DFT results

gadolinium oxytelluride (Gd₂O₂Te) in No. 139
functional: DFT-PBE
unit-cell volume (10 atoms): 200.8 Å³

La₆MgAg₅ in No. 71
functional: DFT (r2SCAN)
unit-cell volume (24 atoms): 678.0 Å³
volume per atom: 28.25 Å³

CaFeBO₄ in No. 37
functional: PBE+U
unit-cell volume: 790.2 Å³
number of atoms in the cell: 56

tungsten(IV) telluride (WTe₂) in No. 187
functional: rev-vdW-DF2
unit-cell volume: 86.92 Å³
number of atoms in the cell: 3

SnP₂S₆ in No. 146
functional: RPBE
unit-cell volume (hexagonal axes): 847.3 Å³
number of formula units Z: 3

yttrium oxide carbodiimide (Y₂O₂(CN₂)) in No. 164
functional: r2SCAN+D4
unit-cell volume: 96.67 Å³
number of atoms in the cell: 7

ordered ScCl₁.₅Br₁.₅ in No. 146
functional: PBE+D3(BJ)
unit-cell volume (hexagonal axes): 671.0 Å³
number of atoms in the cell: 24
volume per atom: 27.96 Å³

LaLuSbTe in No. 160
functional: hybrid DFT (HSE06)
unit-cell volume (hexagonal axes): 371.9 Å³
number of formula units Z: 3

ScInGa2O6 in R3
functional: SevenNet-l3i5 (machine-learned potential)
unit-cell volume (hexagonal axes, 30 atoms): 337.5 Å³
volume per atom: 11.25 Å³

MoSSe in No. 186
functional: PET-OMAD-S+D3(BJ) (machine-learned potential)
unit-cell volume: 104.4 Å³
number of formula units Z: 2

LaGaN₂ in No. 152
functional: SOGGA
unit-cell volume: 177.5 Å³
number of atoms in the cell: 12
volume per atom: 14.79 Å³

Pd₂AgB in No. 166
functional: DFT (r2SCAN)
unit-cell volume (hexagonal axes, Z = 3): 168.7 Å³

chromium heminitride (Cr₂N) in No. 162
functional: optB88-vdW
unit-cell volume (9 atoms): 88.02 Å³

ordered MgS₀.₅Se₀.₂₅Te₀.₂₅ in No. 123
functional: DFT (r2SCAN)
unit-cell volume (8 atoms): 164.8 Å³

NaBiHf₂O₆ in No. 99
functional: DFT (r2SCAN)
unit-cell volume (Z = 1): 138.7 Å³

RuRh₂Ni in No. 156
functional: MACE-MPA-0 (machine-learned potential)
unit-cell volume: 53.27 Å³
number of atoms in the cell: 4
volume per atom: 13.32 Å³